Computed values

CaAu4ZnAl2 (space group R-3m); r2SCAN; partial DOS of Ca 3d states at EF per eV and Ca atom: 0.36; partial DOS of Au 5d states at EF per eV and Au atom: 0.077; partial DOS of Zn 3d states at EF per eV and Zn atom: 0.005; partial DOS of Al 3p states at EF per eV and Al atom: 0.39